| Formula | Symmetry | Theory | Mean Bader basin volume (Ba) [Å³] | Mean Bader basin volume (Bi) [Å³] |
|---|---|---|---|---|
| Ba2Bi3 | P4/mbm | r2SCAN+rVV10 | 30.4 | 43.7 |